DFT results

Within phonons alone in PBEsol, with the spins held in order, at 300 K, LaMn7O12 (space group Im-3) is found to have an electron mean free path due to electron-phonon scattering at 300 K of 3.0 nm and a resistivity due to electron-phonon scattering at 300 K of 80.87 μΩ·cm.